{"formula": "CaCr₂F₁₂", "sg": "P1̄", "xc": "HSE06", "theoretical layer band gap [eV]": 2.95}
{"formula": "BeCN₂", "sg": "Cm", "xc": "HSE06", "theoretical layer band gap [eV]": 3.93}